LaNiPdAl (R3m, rhombohedral) by DFT-r2SCAN → V_zz at the Al nucleus 3.49 ×10²¹ V/m², EFG asymmetry parameter η at the Al site 0.00, magnitude of the Al quadrupole coupling constant 12.4 MHz, highest-frequency Al NQR line 3.71 MHz
α-FeP₄ (P2₁/c, monoclinic) by r²SCAN with spin–orbit coupling → magnitude of the valence-band spin splitting 0.00 meV, spin-splitting coefficient α_VB 0.00 eV Å, spin splitting Δ_CB 0.00 meV, conduction band spin splitting parameter α_c 0.00 eV Å
Na₂WO₂F₄ (C2/m, monoclinic) by DFT-HSE06 (remark: doubtful) → orientationally averaged effective hole mass (harmonic average) 2.975 mₑ
LaCo₂Ru (R3m, rhombohedral) by DFT-r2SCAN → ω_p 2.02 eV, Fermi-surface rms average of v_F 2.31 ×10⁵ m/s, product of electrical resistivity ρ and carrier mean free path λ 33.3 ×10⁻¹⁶ Ω m², ħω_p,min 1.32 eV, maximum Drude plasma frequency 2.29 eV, product of bulk resistivity and mean free path (ρ_0λ) along the optimal axis 25.3 ×10⁻¹⁶ Ω m²
PbPuO₄ (Pbcm, orthorhombic) by r²SCAN+U → average atomic basin volume of lead from Bader analysis 20.5 Å³, average atomic basin volume of plutonium from Bader analysis 14.0 Å³, average atomic basin volume of oxygen from Bader analysis 13.7 Å³
NiRhPd₄ (C2/m, monoclinic) by DFT-r2SCAN → maximum ρλ over the transport axes 11.2 ×10⁻¹⁶ Ω m², transport spin polarization 20 %
In4Se3S (R3m) by HSE06+D3(BJ) → lowest q = 0 optical phonon frequency ν_opt (minus sign if imaginary) 22.90 1/cm
ZnTaNbO₆ (P3̄1c, trigonal) by DFT-r2SCAN → 2p orbital population per O atom (occupied states) 4.9, DOS-weighted average of E − E_VBM over occupied O 2p states -2.31 eV
Er3Si5 on Si(110), with segregated Au by r²SCAN with HSE06 band edges (remark: this method failed its lab check; 4f levels left out) → n-type Schottky barrier height 0.69 eV, p-type Schottky barrier height 0.43 eV
Nd3BiO4Cl4 (Pmm2) by DFT-r2SCAN → heat of formation -2.91 eV atom⁻¹
Ca₂TaPt₄Ga₃ (P4̄m2, tetragonal) by DFT-r2SCAN → maximum ρλ over the transport axes 107 ×10⁻¹⁶ Ω m²
Sn₂Ge₇Si₃ (P3m1, trigonal), shear strain of +1.5% between the [11̄00] and [112̄0] directions by DFT-r2SCAN → lowest q = 0 optical phonon frequency ν_opt (minus sign if imaginary) 38.28 1/cm
δ-VPO₅ by evGW0@r²SCAN → computed E_gap 4.45 eV
ZnSbF₅ (C2/c, monoclinic) by DFT-r2SCAN → average atomic basin volume of zinc from Bader analysis 8.8 Å³, average atomic basin volume of antimony from Bader analysis 18.4 Å³, average atomic basin volume of fluorine from Bader analysis 15.0 Å³
SrCaMgBi₂ (Cmc2₁, orthorhombic), at T = 600 K by r²SCAN+rVV10 → frequency below which phonons contribute 50% of κ_L 30 1/cm, frequency below which phonons contribute 90% of κ_L 85 1/cm
In₇PAs₆ (R3m, rhombohedral) by DFT-r2SCAN → computed E_gap 0.17 eV